At the r2SCANh level, tetragonal Rb2LiYP2 (space group P-4m2, No. 115) shows a cell volume of 172.2 Å³ and a number of atoms in the cell of 6.